DFT results

According to rev-vdW-DF2, CsRbBi2S4 [C2] has a unit cell volume of 552.9 Å³ and a number of formula units Z of 2.
At the MACE-MPA-0 (machine-learned potential) level, tetragonal Sr4MoWCr2O12 [I4/mmm, No. 139] (remark: not the ground state) shows a unit cell volume of 515.8 Å³ and a number of formula units Z of 2.
At the AM05 level, orthorhombic Sr3GeO [Imma, No. 74] shows a conventional cell volume (Z = 4) of 508.6 Å³ and a volume per atom of 25.43 Å³.
According to r2SCAN+U+rVV10, Cs2SrTiCl6 [Fm-3m] has a unit cell volume (Z = 4) of 1228 Å³ and a volume per atom of 30.70 Å³.